r²SCAN+U+rVV10 gives Ag4CuCl7 (space group Cm) a D(E_F) of 0.52 per eV per atom.
r²SCAN gives PbVO3 (space group P4mm) a largest site-resolved magnetic moment of 0.69 Bohr magnetons, a magnetization of 0.00 T and a min(E_non-FM) − E_FM of -19 meV per magnetic atom.
PBEsol gives Ge6STe5 (space group No. 12) a volume per atom of 24 Å3/atom.
PET-OMat-S+D3(BJ) (machine-learned potential) predicts that CsBiSTe (space group R3m) has a compression modulus of 32 GPa.
r²SCAN gives L12 MnPd3 (space group No. 221) a L* value of 82, a color coordinate a* of -4, a CIELAB yellow-blue coordinate b* of 0.00 and a chroma (C*_ab) of 4.
SevenNet-l3i5+D3(BJ) (machine-learned potential) predicts that C3H5AuFN (space group No. 11) (remark: without LO-TO splitting) has a highest optical phonon frequency at Γ of 3064 1/cm.
r²SCAN predicts that Br_{i} migration in calcium difluoride (space group No. 225) (fluorite-type, 1+ charge state) has a three-dimensional migration energy of 1.10 eV.
r²SCAN predicts that ditantalum silicide (space group No. 140) (biaxially strained by +1.5% in the (001) plane) has a lowest zone-center optical phonon frequency (negative if imaginary) of 113.5 1/cm.
r²SCAN+SOC gives Cd7ZnTe8 (space group No. 216) a r2SCAN-calculated gap including spin-orbit effects of 0.97 eV.
DD-r²SCANH gives PAt3 (space group No. 148) a calculated energy band gap of 1.9 eV.
r²SCAN predicts that Sc3ZnO (space group No. 176) has an EFG tensor eigenvalue V_zz for Sc of -1.95 ×10²¹ V/m², a Sc-site field-gradient asymmetry parameter of 0.35, a magnitude of C_Q(Sc) of 10.4 MHz, a highest-frequency Sc NQR line of 2.19 MHz, an EFG tensor eigenvalue V_zz for Zn of -0.29 ×10²¹ V/m² and a Zn-site field-gradient asymmetry parameter of 0.00.
BEEF-vdW gives rubidium dibromoiodate (space group No. 194) (remark: doubtful: it relaxed to a cell whose proportions differ from the given one's by over 8%) a hole effective mass m_h* harmonically averaged over directions of 2.406 m₀, a second-order elastic constant C11 of 7.29 GPa, a second-order elastic constant C12 of 5.28 GPa, a second-order elastic constant C13 of 8.04 GPa and a second-order elastic constant C33 of 19.00 GPa.
r²SCAN+U predicts that Mg4NiO5 (space group No. 12) (300 K) has a median mean free path of heat-carrying phonons of 67 nm, a median group velocity of heat-carrying phonons of 5.2 km s⁻¹ and a median heat-carrier lifetime of 13 ps.
r²SCAN predicts that M-type LuTaO4 (space group C2/c) (-0.8% biaxial strain in the (001) plane) has a strain energy per atom of 1.298 meV per atom and an average in-plane stress (tensile positive) of -2.218 GPa.
HSE06 gives a chemically disordered alloy of Sr0.9Ca0.1MoO4 (space group No. 88) a calculated band-gap energy (incl. SOC) of 5.20 eV and a calculated bowing parameter b of the energy gap of 0.09 eV.
r²SCAN gives NaTl(BH4)2 (space group No. 166) a minimum B–H interatomic distance of 1.22 angstrom, a minimum Na–H interatomic distance of 2.39 angstrom and a minimum Tl–H interatomic distance of 2.84 angstrom.